Calculated properties

| Crystal | Symmetry | Functional | Result |
|---|---|---|---|
| CsF<sub>6</sub>HgMnRb | P4/nmm, No. 129 | PBEsol | cell volume V (Z = 2) 387.2 Å³ |
| MoSeS | P-3m1 | rev-vdW-DF2 | cell volume V (12 atoms) 231.7 Å³ |
| HgB2C8N8 | P-3m1 | rVV10 | cell volume V (Z = 1) 315.2 Å³ |
| Mg2PbSnS4 | P2/m | PET-MAD-S 1.6 (machine-learned potential) | cell volume V (8 atoms) 173.4 Å³ |